Mo4Sb2Te11 (R3, rhombohedral) by optB86b-vdW => unit cell volume (hexagonal axes, Z = 3) 1528 Å³
zincblende HfC by PBE => unit cell volume 128.4 Å³, number of atoms in the cell 8